First-principles data

A sheet of Mn2GeBr6 (C2/m) (2 layers) was studied in rVV10, where its cleavage energy equals 0.27 J/m^2.

An isolated sheet of Bi2S2Se (R-3m, no. 166) (1-layer) was studied in r2SCAN+D3(BJ), where its cleavage energy equals 0.30 J/m^2.